Simulation summary

Ca₂Ir₄InSi₃ in P4̄m2, no. 115 by GGA-PBEsol -> unit cell volume (Z = 1) 175.0 Å³
V₂MoAl in Ama2, no. 40 by BEEF-vdW -> unit cell volume (Z = 4) 230.2 Å³, volume per atom 14.39 Å³